{"formula": "nickel cobaltite", "sg": "Imma", "xc": "r2SCAN+U", "Ni 3d electron count per atom (filled states)": 8.1, "Ni 3d-band center vs. VBM (occupied states) [eV]": -3.24, "Co 3d electron count per atom (filled states)": 7.2, "Co 3d-band center vs. VBM (occupied states) [eV]": -2.18, "O 2p electron count per atom (filled states)": 5.1, "O 2p-band center vs. VBM (occupied states) [eV]": -3.80}
{"formula": "TaTe4", "sg": "P4/mcc", "xc": "r2SCAN+rVV10", "Ta 5d electron count per atom (filled states)": 4.1, "tantalum 5d band centre (filled states only, Fermi level at zero) [eV]": -3.13, "Te 5s electron count per atom (filled states)": 1.9, "tellurium 5s band centre (filled states only, Fermi level at zero) [eV]": -11.78, "Te 5p electron count per atom (filled states)": 4.1, "tellurium 5p band centre (filled states only, Fermi level at zero) [eV]": -3.54}
{"formula": "Nb₂PdSe₆", "sg": "C2/m", "xc": "r2SCAN+rVV10", "Pd 4d electron count per atom (filled states)": 9.0, "palladium 4d band centre (filled states only, Fermi level at zero) [eV]": -3.27, "Nb 4d electron count per atom (filled states)": 4.0, "Se 4p electron count per atom (filled states)": 4.3, "selenium 4p band centre (filled states only, Fermi level at zero) [eV]": -3.18}
{"formula": "SrRh", "sg": "Pnma", "xc": "DFT-r2SCAN", "Rh 4d electron count per atom (filled states)": 8.7, "rhodium 4d band centre (filled states only, Fermi level at zero) [eV]": -2.09}
{"formula": "NiPtCuZn", "sg": "F-43m", "xc": "DFT-r2SCAN", "Zn 3d electron count per atom (filled states)": 10, "zinc 3d band centre (filled states only, Fermi level at zero) [eV]": -7.24}
{"formula": "RhPdAl₂", "sg": "P4/mmm", "xc": "DFT-r2SCAN", "Rh 4d electron count per atom (filled states)": 8.5, "rhodium 4d band centre (filled states only, Fermi level at zero) [eV]": -3.46, "Pd 4d electron count per atom (filled states)": 9.4, "palladium 4d band centre (filled states only, Fermi level at zero) [eV]": -4.23, "Al 3p electron count per atom (filled states)": 2.1, "aluminum 3p band centre (filled states only, Fermi level at zero) [eV]": -4.62}
{"formula": "Sc₃AuGa₂", "sg": "P4/mmm", "xc": "DFT-r2SCAN", "Sc 3d electron count per atom (filled states)": 1.9, "scandium 3d band centre (filled states only, Fermi level at zero) [eV]": -2.25, "Au 5d electron count per atom (filled states)": 9.6, "gold 5d band centre (filled states only, Fermi level at zero) [eV]": -5.30, "Ga 4s electron count per atom (filled states)": 1.3, "gallium 4s band centre (filled states only, Fermi level at zero) [eV]": -6.81}
{"formula": "CsTiO(AsO4)", "sg": "Pna21", "xc": "DFT-r2SCAN", "As 4p electron count per atom (filled states)": 1.2, "As 4p-band center vs. VBM (occupied states) [eV]": -4.47, "O 2p electron count per atom (filled states)": 5.0, "O 2p-band center vs. VBM (occupied states) [eV]": -2.00}